Computed values

Crystal, Space group, Functional, Reflectivity (450 nm) [%], Reflectivity (550 nm) [%], Reflectivity (633 nm) [%], Reflectivity (650 nm) [%]
BaPtAs2, P2/m, r2SCAN+rVV10, 39, 41, 46, 47
TiRhIr2, P4/mmm, DFT (r2SCAN), 67, 64, 61, 60
Co2NiSi, I-4m2, DFT (r2SCAN), 58, 63, 60, 59
Y2Pd5Ga4, Fmmm, DFT (r2SCAN), 38, 50, 59, 59
C14 SrMg2, -, DFT (r2SCAN), 66, 66, 80, 81
CaYCuAg, F-43m, DFT (r2SCAN), 34, 45, 41, 44
ThPd2Ge2, I4/mmm, DFT (r2SCAN), 38, 51, 50, 49
Sr5MgZn4, P4/mmm, DFT (r2SCAN), 61, 62, 59, 58
Ba2Ag7Zn, P-4m2, DFT (r2SCAN), 67, 71, 68, 66
Y2FeSi, Amm2, DFT (r2SCAN), 47, 50, 47, 47
Ca6Pd2Si, P-62m, DFT (r2SCAN), 42, 44, 54, 52
BaCu3Se3, Pm-3n, DFT (r2SCAN), 31, 21, 14, 13